DFT results

According to r2SCAN+rVV10, Fr₂LiEuAt₆ (Fm-3m, #225) has a magnetization M of 0.61 Bohr magnetons per atom. According to r2SCAN, Mn₃Cu₅ (Cmmm, #65) has a magnetization M of 0.00 Bohr magnetons per atom.